- NaAg3Sc4S8 (space group P-3m1): r²SCAN+rVV10 volumetric mass density 4.24 g/cm3, E$_{hull}$ (compound itself excluded from the hull) 11 meV per atom, cohesive energy per atom 4.83 eV atom⁻¹
- MoONCl (space group P21/m): r²SCAN+D4 volumetric mass density 3.65 g/cm3, E$_{hull}$ (compound itself excluded from the hull) 246 meV per atom
- Pt$_{6}$Ag$_{2}$B (platinum silver boride) (space group Fm$\bar{3}$m, #225): DFT (r2SCAN) volumetric mass density 17.23 g/cm3, cohesive energy per atom 5.24 eV atom⁻¹, DOS(E$_{F}$) 0.79 per eV per atom
- Ra$_{3}$As$_{2}$S$_{8}$ (space group C2/c, #15): DFT (r2SCAN) volumetric mass density 4.78 g/cm3, E$_{hull}$ (compound itself excluded from the hull) -41 meV per atom, cohesive energy per atom 3.88 eV atom⁻¹
- Hf$_{3}$ZrPb$_{2}$C$_{2}$ (hafnium zirconium lead carbide) (space group P3m1, #156): DFT (r2SCAN) volumetric mass density 12.19 g/cm3, E$_{hull}$ (compound itself excluded from the hull) 0 meV per atom, cohesive energy per atom 6.45 eV atom⁻¹, DOS(E$_{F}$) 0.39 per eV per atom
- Li$_{2}$MgSnS$_{4}$ (lithium magnesium tin sulfide) (space group P2/m, #10): DFT (r2SCAN) volumetric mass density 3.28 g/cm3, E$_{hull}$ (compound itself excluded from the hull) 32 meV per atom, cohesive energy per atom 3.68 eV atom⁻¹
- TaNbO$_{5}$ (tantalum niobium oxide) (space group P$\bar{1}$, #2): r²SCAN+D4 volumetric mass density 7.04 g/cm3, E$_{hull}$ (compound itself excluded from the hull) 2 meV per atom
- NdYSbTe$_{3}$ (space group Pmm2, #25): DFT (r2SCAN) volumetric mass density 6.88 g/cm3, E$_{hull}$ (compound itself excluded from the hull) 57 meV per atom, DOS(E$_{F}$) 0.13 per eV per atom
- Co-Be-Al compound CoBe$_{3}$Al$_{2}$ (space group R$\bar{3}$m, #166): DFT (r2SCAN) volumetric mass density 3.78 g/cm3, E$_{hull}$ (compound itself excluded from the hull) 16 meV per atom, cohesive energy per atom 4.18 eV atom⁻¹, DOS(E$_{F}$) 0.24 per eV per atom
- HfIrB (hafnium iridium boride) (space group P2$_{1}$3, #198), without spin polarization: DFT-PBE volumetric mass density 14.46 g/cm3, cohesive energy per atom 7.41 eV atom⁻¹, DOS(E$_{F}$) 0.44 per eV per atom
- PbCl2-type BaBrCl (space group Pnma, #62): r²SCAN+D3 volumetric mass density 4.51 g/cm3, E$_{hull}$ (compound itself excluded from the hull) -20 meV per atom [lab value: BaBrCl (Pnma): density 4.5 g/cm³ (Eu-doped)]
- NaTlZn2S4 (space group R-3m): DFT (r2SCAN) volumetric mass density 4.80 g/cm3, E$_{hull}$ (compound itself excluded from the hull) 42 meV per atom, cohesive energy per atom 3.04 eV atom⁻¹